| Compound | Space group | Case | Functional | Remark | Result |
|---|---|---|---|---|---|
| Ga2Sc2AlN5 | No. 160 | under an applied pressure of 6 GPa | DFT-r2SCAN | without LO-TO splitting | highest Γ-point phonon frequency 755 1/cm |
| tin sesquiselenide | No. 164 | - | PBEsol + spin-orbit coupling | - | phonon energy at which the cumulative resistivity at 77 K reaches 50% of its total 8.0 meV |
| Ca2Rh5SiB2 | No. 127 | - | DFT-r2SCAN | - | calcium 3d density of states at the Fermi energy per eV per calcium atom 0.088; rhodium 4d density of states at the Fermi energy per eV per rhodium atom 0.29; silicon 3p density of states at the Fermi energy per eV per silicon atom 0.15; boron 2p density of states at the Fermi energy per eV per boron atom 0.10 |
| zirconia with a crystalline W3ZrN4 metal gate, with 2 O/nm² at the interface | - | - | r2SCAN with HSE06 band edges | a learned potential made the glass; doubtful | ΦBp 3.938 eV |